Within r2SCAN, a LaMg₂Bi₂(101̄2) slab (#164) is found to have a surface energy of 0.43 J m⁻².